Task: estimate the r²SCAN+rVV10 result for AsTe (No. 2).
Answer: bulk elastic modulus 18 GPa

Task: estimate the r²SCAN+rVV10 result for As9F (R3).
Answer: bulk elastic modulus 13 GPa